Formula  Symmetry  Case  Method  Result
monoclinic lanthanum bismuth selenide LaBi3Se6  P21/m, no. 11  v_La center  r²SCAN+rVV10 with HSE06 band edges  transition level above valence band (+1/-1) 0.25 eV; transition level below conduction band (+1/-1) 1.32 eV; transition level above valence band (-1/-3) 0.46 eV; transition level below conduction band (-1/-3) 1.12 eV
tetragonal Y4GeSe3  I4/mmm, no. 139  -  r2SCAN  ratio of the second-greatest to the greatest of the three principal plasma energies 1; share of sunlight that a flat surface absorbs 56 %; transmittance of daylight through a film 10 nm thick 53 %; plasmonic quality −ε1/ε2 at 633 nm 0.00; reflectance at 633 nm 25 %; contrast of the reflectance between polarisations at 633 nm 4 points
triclinic C24H24MnN2O8  P-1, no. 2  -  r²SCAN+rVV10  energy above hull 146 meV/atom; cohesive energy 5.07 eV/atom; density 1.70 g/cm³
rhombohedral thallium rhenium chloride Tl6ReCl12  R-3, no. 148  -  r²SCAN+rVV10  mean Bader charge (Tl) 0.80 e; mean Bader charge (Re) 1.91 e; mean Bader charge (Cl) -0.56 e